Computed values

Formula	Symmetry	Method	ρ_DMFT(600 K) [μΩ cm]	S(600 K) from paramagnetic DMFT [μV/K]
Mn₃Ni₉Ga₄	P4/mmm, no. 123	r2SCAN+DMFT at 600 K with a fixed double counting, paramagnetic, with an assumed rate for phonons	105	-2